First-principles data

When aluminum antimonate (AlSbO₄) in P-42₁m, #113 is calculated with r2SCAN, the volume of the conventional unit cell (12 atoms) is 122.6 Å³.